DFT results

Formula, Space group, Method, Result
Ga4InN3Sb2, "R3m, No. 160", HSE06, unit cell volume (hexagonal axes) 527.7 Å³; number of atoms in the cell 30
CNb2Si, "P4/mmm, No. 123", PBE, unit cell volume (Z = 1) 56.68 Å³
AsBi3Se3Te3, "R3m, No. 160", optPBE-vdW, unit cell volume (hexagonal axes) 948.6 Å³; number of formula units Z 3
InAl4Sb2As3, I-4m2, r2SCANh+SOC, unit cell volume 526.2 Å³; number of formula units Z 2; volume per atom 26.31 Å³
AlN4TaTi, "Imma, No. 74", r2SCAN, unit cell volume 615.4 Å³; number of atoms in the cell 56; volume per atom 10.99 Å³
Se4TeZr, "P2/m, No. 10", HSE06+D3, unit cell volume 163.0 Å³; number of atoms in the cell 6
NiO, "P4_2/mmc, No. 131", WC, unit cell volume (Z = 2) 38.58 Å³
TaCoSi, F-43m, mBEEF, unit cell volume 170.8 Å³; number of atoms in the cell 12